Calculated properties

When the 4f core orbital of gold in intermetallic Au8Al2Sn (C2/m, #12) (reference: gold, in space group 225) is calculated with r²SCAN, the binding energy relative to the Fermi level is 84.67 eV, the chemical shift of the core level is 0.67 eV, the initial-state contribution to the core-level shift is 0.63 eV and the screening correction to the initial-state core-level shift is 0.04 eV.
We ran HSE06 on the 3d5/2 core orbital of palladium in calcium palladium germanide (Ca2Pd3Ge) (R-3m, #166) and found that its binding energy relative to the Fermi level is 334.36 eV.
When the Sn 3d5/2 core level of ZrSnTe (P4/nmm) is calculated with HSE06, the binding energy relative to the Fermi level is 482.42 eV.
When the 2p core orbital of scandium in NaCl-type ScS (reference: scandium, in space group 194) is calculated with r²SCAN, the binding energy relative to the Fermi level is 399.11 eV, the chemical shift of the core level is 0.81 eV, the initial-state contribution to the core-level shift is 1.14 eV and the screening correction to the initial-state core-level shift is -0.32 eV.
When the 1s core orbital of oxygen in α-SnO (reference: IrO2, in space group 136) is calculated with r²SCAN, the binding energy relative to the Fermi level is 530.01 eV, the chemical shift of the core level is 0.01 eV, the initial-state contribution to the core-level shift is -0.42 eV and the screening correction to the initial-state core-level shift is 0.43 eV.
When the 3d5/2 core orbital of germanium in yttrium tungsten germanide (YWGe3) (P63/mmc, #194) is calculated with HSE06, the binding energy relative to the Fermi level is 29.26 eV.
When the 1s core orbital of oxygen in hexagonal ZrO (P-62m, #189) (reference: IrO2, in space group 136) is calculated with r²SCAN, the binding energy relative to the Fermi level is 531.88 eV, the chemical shift of the core level is 1.88 eV, the initial-state contribution to the core-level shift is 1.21 eV and the screening correction to the initial-state core-level shift is 0.67 eV.
We ran r²SCAN on the 2p core orbital of titanium in η-carbide-type Ti4Ni2O (reference: titanium, in space group 194) and found that its binding energy relative to the Fermi level is 453.69 eV, its chemical shift of the core level is -0.11 eV, its initial-state contribution to the core-level shift is 0.07 eV and its screening correction to the initial-state core-level shift is -0.18 eV.